DFT results

Ba11InSb2As7 (Iba2) by r²SCAN+rVV10 → volume of the unit cell (84 atoms) 2927 Å³
Pb2ZrNbO6 (R3m) by SevenNet-l3i5 (machine-learned potential) → volume of the unit cell (hexagonal axes) 438.0 Å³, number of formula units Z 3
TiS3 (titanium trisulphide) (P21/m) by GGA-PBE → unit cell volume 166.5 Å³, number of atoms in the cell 8
BaSn7S8 (R3) by r²SCAN+rVV10 → unit-cell volume (hexagonal axes, Z = 3) 1297 Å³
BaZn2Bi2 (I4/mmm) by GGA-PBEsol → unit cell volume 273.5 Å³, number of atoms in the cell 10, volume per atom 27.35 Å³
Sr2AgZn (Fm-3m) by GGA-PBEsol → cell volume (Z = 4) 450.8 Å³
ZrSb (Fm-3m) by LDA → unit cell volume (8 atoms) 188.5 Å³
bismite (bismuth sesquioxide) by r²SCAN+D4 → cell volume (Z = 4) 328.0 Å³, volume per atom 16.40 Å³
InAlGa2As2P2 (Pm) by OFR2 → unit-cell volume 180.2 Å³, number of formula units Z 1, volume per atom 22.53 Å³
CsKAg2Te2 (P-3m1) by r²SCAN → volume of the conventional unit cell 208.3 Å³, number of formula units Z 1
Ir2Si3 (P-3m1) by r²SCAN → volume of the conventional unit cell (Z = 1) 72.38 Å³
In2S2Se (Imm2) by r²SCAN → conventional cell volume (10 atoms) 277.6 Å³